Computed values

BaRhIrSn2 (space group P4/nmm, tetragonal) was studied in r²SCAN, where its unit cell volume equals 233.3 Å³ and its number of atoms in the cell equals 10. BaMnFe3O7 (space group Cc, monoclinic) was studied in HSE, where its unit cell volume (Z = 4) equals 634.1 Å³ and its volume per atom equals 13.21 Å³. Within r²SCAN, Be2Si (space group Fm-3m, cubic) is found to have a unit cell volume of 147.5 Å³ and a number of atoms in the cell of 12. Within r2SCAN+rVV10, BaMg2PbSn (space group P4/nmm, tetragonal) is found to have a unit cell volume (20 atoms) of 594.4 Å³. Sr2Mn4Si3Ge (space group Amm2) was studied in PET-OMat-S (machine-learned potential), where its unit cell volume equals 358.2 Å³ and its number of formula units Z equals 2. NiTiAl2 (space group P3m1, trigonal) was studied in GGA-PBEsol, where its unit cell volume (4 atoms) equals 57.51 Å³ and its volume per atom equals 14.38 Å³. Within HSE, YTiB4 (space group P6/mmm, hexagonal) is found to have a unit cell volume (Z = 1) of 60.21 Å³. Within PET-OMat-S (machine-learned potential), dicopper tin trisulfide (space group Imm2, orthorhombic) is found to have a unit cell volume of 245.4 Å³ and a number of atoms in the cell of 12.